First-principles data

compound	method	unit cell volume (56 atoms) [Å³]
breathing pyrochlore CuInCr$_4$S$_8$	DFT-r2SCAN	1022